Simulation summary

- orthorhombic VNb6Ti (Cmmm, no. 65): r²SCAN + SOC orbital moment μ_L of V for b-axis magnetisation -0.043 Bohr magnetons
- FeCrO3 (R-3): r²SCAN + SOC orbital contribution to the Cr magnetic moment with spins oriented along the c axis -0.028 Bohr magnetons, orbital magnetic moment of chromium with spins along the a axis -0.028 Bohr magnetons
- Ni2CuAu (I-4m2): r²SCAN + SOC orbital contribution to the Au magnetic moment with spins oriented along the c axis 0.025 Bohr magnetons, orbital magnetic moment of gold with spins along the a axis 0.021 Bohr magnetons
- Mg2Ni6N (Fm-3m): r²SCAN + SOC orbital magnetic moment of nickel with spins along the a axis 0.006 Bohr magnetons